GaAlBiSb (R3m) / hybrid DFT (HSE06) / computed least direct gap 0.40 eV
BiNbO4 (Cmc21) / hybrid DFT (HSE06) / electronic permittivity 5.32 / lowest optical vibration at Γ -110 cm⁻¹ / highest vibration at Γ, with the longitudinal shift 974 cm⁻¹
zirconium tantalum carbide (ZrTa$_{2}$C$_{3}$) (P$\bar{3}$m1) / DFT-PBEsol / volume 11.5 Å³/atom
Sr2MnZn2Sb2O2 (I4/mmm) / DFT (r2SCAN) / density 5.92 g/cm³ / cohesive energy 3.71 eV/atom / states at Fermi level 0.049 per eV per atom
Sc-Pt-Zn-Ga compound ScPtZnGa (F$\bar{4}$3m) / DFT (r2SCAN) / density 9.78 g/cm³ / cohesive energy 4.24 eV/atom / states at Fermi level 0.365 per eV per atom
sodium lithium platinum oxide (Na$_{2}$Li$_{6}$PtO$_{6}$) (R$\bar{3}$) / DFT (r2SCAN) / density 4.62 g/cm³ / energy above competing phases 21 meV/atom / cohesive energy 3.99 eV/atom
Li-Ba-Pb-Bi compound Li$_{3}$Ba$_{3}$Pb$_{2}$Bi (P$\bar{6}$m2), without spin polarization / DFT (r2SCAN) / shear modulus 19 GPa / Young's modulus 46 GPa
lithium iron sulfide (Li$_{2}$Fe$_{4}$S$_{7}$) (P1) / DFT-PBEsol / net magnetic moment 0.00 μB/atom
Cs2ZrSeCl4 (P4/mmm) / DFT (r2SCAN) / electronic permittivity 3.35 / lowest optical vibration -44 cm⁻¹ / highest vibration at Γ, with the longitudinal shift 307 cm⁻¹ / largest principal refractive index 2.16 / largest principal Born charge of Zr 10.09 e
Lu2C2Te (C2/m) / r2SCAN+rVV10, from the optical spectrum / plasma energy of the free electrons 3.88 eV
calcite lutetium borate (R$\bar{3}$c) / r2SCAN+U / density 6.89 g/cm³ / energy above competing phases 13 meV/atom; vs experiment: LuBO3 (phase not stated): density 6.9 g/cm³
Ba$_{3}$Lu$_{2}$O$_{5}$Cl$_{2}$ (I4/mmm) / DFT (r2SCAN) / formation energy -3.35 eV/atom